hexagonal MnSr<sub>6</sub>N<sub>5</sub> (space group P6<sub>3</sub>/mcm), at 300 K
functional: r2SCAN
median mean free path of heat-carrying phonons: 22 nm
median v<sub>g</sub> (heat carriers): 2.6 km/s
median lifetime of the phonons responsible for heat conduction: 8.8 ps

tetragonal Al<sub>4</sub>BaSb<sub>2</sub>O<sub>12</sub> (space group I4/m), at 300 K
functional: r2SCAN
median mean free path of heat-carrying phonons: 57 nm
median v<sub>g</sub> (heat carriers): 3.1 km/s
median lifetime of the phonons responsible for heat conduction: 21 ps

trigonal Th<sub>2</sub>N<sub>2</sub>S (space group P-3m1), at 600 K
functional: r2SCAN
median mean free path of heat-carrying phonons: 33 nm
median v<sub>g</sub> (heat carriers): 2.3 km/s
median lifetime of the phonons responsible for heat conduction: 15 ps

wurtzite manganese selenide, at 300 K
functional: r2SCAN
median mean free path of heat-carrying phonons: 93 nm
median v<sub>g</sub> (heat carriers): 1.8 km/s
median lifetime of the phonons responsible for heat conduction: 51 ps

rhombohedral Ho<sub>2</sub>Cs<sub>3</sub>Br<sub>9</sub> (space group R-3c), at 300 K
functional: r2SCAN+rVV10
median mean free path of heat-carrying phonons: 5.7 nm
median v<sub>g</sub> (heat carriers): 1.2 km/s
median lifetime of the phonons responsible for heat conduction: 4.2 ps

trigonal Ca<sub>3</sub>Te<sub>2</sub>S (space group P-3m1), at 600 K
functional: r2SCAN+rVV10
median mean free path of heat-carrying phonons: 15 nm
median v<sub>g</sub> (heat carriers): 2.1 km/s
median lifetime of the phonons responsible for heat conduction: 6.9 ps

monoclinic Ni<sub>5</sub>O<sub>8</sub> (space group C2/m), at 300 K
functional: r2SCAN+U
median mean free path of heat-carrying phonons: 130 nm
median v<sub>g</sub> (heat carriers): 4.0 km/s
median lifetime of the phonons responsible for heat conduction: 28 ps

monoclinic GeTeSe (space group P2<sub>1</sub>/m), at 600 K
functional: r2SCAN+rVV10
median mean free path of heat-carrying phonons: 6.3 nm
median v<sub>g</sub> (heat carriers): 1.5 km/s
median lifetime of the phonons responsible for heat conduction: 3.6 ps

CrZrTaO6 (space group P42nm), at 600 K
functional: r2SCAN+U
median mean free path of heat-carrying phonons: 21 nm
median v<sub>g</sub> (heat carriers): 3.4 km/s
median lifetime of the phonons responsible for heat conduction: 3.9 ps

BaVS3 (space group Cc), at 600 K
functional: r2SCAN
median mean free path of heat-carrying phonons: 3.4 nm
median v<sub>g</sub> (heat carriers): 1.9 km/s
median lifetime of the phonons responsible for heat conduction: 2.0 ps

monoclinic Sb<sub>3</sub>O<sub>4</sub>F (space group P2<sub>1</sub>/c), at 300 K
functional: r2SCAN
median mean free path of heat-carrying phonons: 20 nm
median v<sub>g</sub> (heat carriers): 1.5 km/s
median lifetime of the phonons responsible for heat conduction: 12 ps

tetragonal WAl<sub>2</sub>O<sub>6</sub> (space group P4<sub>2</sub>/mnm), at 300 K
functional: r2SCAN
median mean free path of heat-carrying phonons: 63 nm
median v<sub>g</sub> (heat carriers): 3.8 km/s
median lifetime of the phonons responsible for heat conduction: 14 ps

tetragonal Ga<sub>4</sub>MnZnS<sub>8</sub> (space group P-4), at 300 K
functional: r2SCAN
median mean free path of heat-carrying phonons: 140 nm
median v<sub>g</sub> (heat carriers): 2.7 km/s
median lifetime of the phonons responsible for heat conduction: 49 ps

LaMnO4 (space group I41/amd), at 600 K
functional: r2SCAN+U
median mean free path of heat-carrying phonons: 17 nm
median v<sub>g</sub> (heat carriers): 3.3 km/s
median lifetime of the phonons responsible for heat conduction: 4.9 ps

triclinic CuNi2O6Te (space group P1, no. 1), T = 600 K
functional: r2SCAN+U
median mean free path of heat-carrying phonons: 21 nm
median v<sub>g</sub> (heat carriers): 3.4 km/s
median lifetime of the phonons responsible for heat conduction: 5.5 ps

NdOCl (space group P4/nmm), at 300 K
functional: r2SCAN
median mean free path of heat-carrying phonons: 11 nm
median v<sub>g</sub> (heat carriers): 2.5 km/s
median lifetime of the phonons responsible for heat conduction: 5.1 ps